Calculated properties

We ran GGA-PBE on In2NP in R3m, No. 160 and found that its unit-cell volume (hexagonal axes, Z = 6) is 502.8 Å³. When CuKO in F-43m, No. 216 is calculated with WC, the unit-cell volume (Z = 4) is 187.4 Å³ and the volume per atom is 15.62 Å³. We ran HSE on NiIrCo2 in F222 and found that its unit-cell volume (Z = 4) is 194.7 Å³. When Ti2HfCN2 in P3m1 is calculated with PET-OMAD-S (machine-learned potential), the unit-cell volume (6 atoms) is 61.50 Å³ and the volume per atom is 10.25 Å³. We ran GGA-PBEsol on GeMgO6SnZn in R3, No. 146 and found that its unit-cell volume (hexagonal axes) is 317.0 Å³ and its number of formula units Z is 3. When NbZn3Zr2 in P4/mmm, No. 123 is calculated with HSE, the unit-cell volume (Z = 1) is 106.0 Å³ and the volume per atom is 17.66 Å³. We ran GGA-PBEsol on Ag2Te2O7 in Imma and found that its unit-cell volume (Z = 4) is 565.7 Å³. We ran r2SCAN+rVV10 on BaS5V2 in Pmmn, No. 59 and found that its unit-cell volume (16 atoms) is 358.2 Å³ and its volume per atom is 22.39 Å³.